Computed values

Ga5AuTe8 (#5), negative charge carriers (e⁻) | HSE06 with spin–orbit coupling | maximum S²σ/τ at 300 K for abs(S) ≥ 100 μV/K: 2.9 ×10¹⁰ W/(m K² s)
alpha-bismuth triselenide | r2SCAN with spin–orbit coupling (remark: The undoped crystal's own electrons and holes change the coefficient by 10 μV/K or more up to 10¹⁸ per cm³ at 300 K, up to 10¹⁹ at 600 K and up to 10²⁰ at 900 K, and the second set's often at heavier doping and lower temperature too. Those values, of which some even have their sign reversed, hang on the gap, and on giving electrons and holes the same relaxation time. r2SCAN usually makes a gap too narrow. HSE06 gives these bands a gap of 0.09 eV) | intrinsic σ/τ along the a axis at 300 K: 0.23 ×10¹⁸ per Ω m s | intrinsic σ/τ along the a axis at 600 K: 1.3 ×10¹⁸ per Ω m s | intrinsic σ/τ along the a axis at 900 K: 3.6 ×10¹⁸ per Ω m s | intrinsic σ/τ along c at 300 K: 0.075 ×10¹⁸ per Ω m s | intrinsic σ/τ along c at 600 K: 0.33 ×10¹⁸ per Ω m s | intrinsic σ/τ along c at 900 K: 0.85 ×10¹⁸ per Ω m s